Simulation summary

formula, space group, functional, remark, result
Ga3AlAs3Sb, Amm2, hybrid DFT (HSE06), -, volume of the unit cell 390.2 Å³; number of formula units Z 2; volume per atom 24.39 Å³
orthorhombic SiS2, Ibam, PBEsol+D3(BJ), doubtful: it relaxed to a cell whose proportions differ from the given one's by over 8%, volume of the unit cell (12 atoms) 264.1 Å³
rhombohedral Co3FeSi4, R3, DFT-PBEsol, -, "conventional cell volume (hexagonal axes, Z = 3) 254.8 Å³"
SrLaPt2Sb2, P63/mmc, DFT (r2SCAN), -, unit cell volume (12 atoms) 317.5 Å³